DFT-r2SCAN predicts that KO4RbRu (space group P21/m) has a net moment of 0.00 μB/formula unit.

DFT-r2SCAN predicts that CuKNpS3 (space group Cmcm) (remark: the magnetic order is undecided) has a net moment of 3.0 μB/formula unit.

r2SCAN+U predicts that Fe5O8 (space group C2/m) has a net moment of 4.00 μB/formula unit.

DFT-HSE06 gives Hf16O48PdZn15 (space group P1) a net moment of 0.00 μB/formula unit.